| formula | space group | system | theory | remark | result |
|---|---|---|---|---|---|
| Ti₄IrAu | P4/mmm | substitutional Pt on the Ir site (Pt_Ir), 1/4 substitution | PET-MAD-S 1.6 (machine-learned potential) | - | energy of substitution 0.2 eV |
| NiAlS2 | I212121 | - | DFT-r2SCAN | may be too low, without LO-TO splitting | phonon cutoff frequency 470 cm⁻¹ |
| KIrH₂Cl₈ | P1̄ | - | r2SCAN+rVV10 | - | antiferromagnetic transition temperature 42 K; mean-field ordering temperature 96 K; asymptotic Curie temperature -90 K; spin-wave bandwidth 26 meV; fastest spin-wave speed 21 km s⁻¹; min. magnon speed 4.3 km s⁻¹ |
| CsK₂PbCl₅ | Immm | - | r2SCAN+rVV10 | - | Cs 5p orbital occupancy per atom 6.0; occupied Cs 5p band centre relative to the VBM -7.80 eV; K 3p orbital occupancy per atom 6.0; occupied K 3p band centre relative to the VBM -12.70 eV; Pb 6s orbital occupancy per atom 1.9; occupied Pb 6s band centre relative to the VBM -6.09 eV |
| InGaS₂ | Pmn2₁ | - | DFT-HSE06 | - | theoretical bandgap 2.2 eV |
| CeNp₅P₆ | C2/m | - | DFT-r2SCAN | - | net magnetic moment μ 1.6 Bohr magnetons per atom |
| amorphous Se-Sb-Ge-Te (25 at.% Sb, 10 at.% Ge and 10 at.% Te, balance Se) | - | - | r2SCAN+rVV10 | a learned potential made the glass | harmonic heat capacity at 100 K 0.198 J/(g K); harmonic heat capacity at 150 K 0.229 J/(g K); harmonic heat capacity at 200 K 0.243 J/(g K); harmonic heat capacity at 250 K 0.251 J/(g K); harmonic heat capacity at 300 K 0.255 J/(g K); harmonic heat capacity at 400 K 0.260 J/(g K) |
| C10H20MnO12 | P-1 | - | r2SCAN+U+rVV10 | - | G-modulus 10.3 GPa; modulus of elasticity 27.1 GPa; Poisson's ratio 0.32; calculated density 1.77 g/cm³; bulk modulus −V(∂P/∂V) 21.0 GPa; universal anisotropy factor A_U 5.0 |
| SmEr₉Bi₂Pt₂Sn₇Ge₂SiO₄₂ | C2/m | - | DFT-r2SCAN | - | volume 12 A^3/atom |
| Ir | I4/mmm | substitutional Sc (Sc_Ir), 1/36 substitution | DFT-r2SCAN | - | a 2.725 Å; cell parameter along the c axis 3.851 Å; average distance from the dopant site to its 12 nearest neighbors 2.746 Å; relative change in mean atomic volume 0.624 % |
| In₃Ga₅Se₅S₃ | P3m1 | +1.5% (0001) biaxial strain, out-of-plane dimension fixed | HSE06+D3(BJ) | - | theoretical lowest direct band-gap energy E_dir 1.361 eV; E_strained − E_unstrained 4.183 meV per atom; avg. in-plane stress (+ = tension) 1.789 GPa |
| NaCdAs | P4/nmm | - | DFT-HSE06 | - | theoretical min. direct gap 0.44 eV |